First-principles data

CaIrF6 (space group C2/m); r²SCAN+rVV10; magnetic moment 0.0 μB per atom
Ag4Te2S (space group C2/m); DFT-r2SCAN; wavelength (dip in reflectance) 420 nm; reflectance (dip in reflectance) 33 %
Ca1 Zn11 (space group I41/amd, #141); RPBE (remark: relaxed again to a volume 9% larger than its try's); adsorption energy of H by RPBE 0.044 eV; adsorption energy of CO by RPBE -0.35 eV; adsorption energy of H less that of CO by RPBE 0.39 eV
Ni6 P1 Zn1 (space group R-3m, #166); DFT-r2SCAN; formation energy -0.2 eV per atom
Ga2 Se1 Te2 (space group Cc, #9); r²SCAN+rVV10; electron mass (at 4° from the normal to the ab plane) 0.15 m_e; electron mass (along b) 0.21 m_e; electron mass (at 4° from a) 0.26 m_e
Mg1 Sn1 Tm1 (space group I4/mmm, #139); DFT-HSE06; undoped Seebeck coefficient with scattering by density of states (300 K) 6 μV/K; undoped Seebeck coefficient with scattering by density of states (600 K) 7 μV/K; undoped Seebeck coefficient with scattering by density of states (900 K) 5 μV/K
Cd1 Hg1 S1 Se1 (space group R3m, #160); GW (G0W0@HSE06); theoretical band gap 1.0 eV
Br2 Nb1 Se2 (space group P-1, #2); r²SCAN+rVV10; exfoliation energy 15.2 meV/Å²; exfoliation energy 59 meV/atom; layer ionisation energy 5.54 eV; layer electron affinity 4.14 eV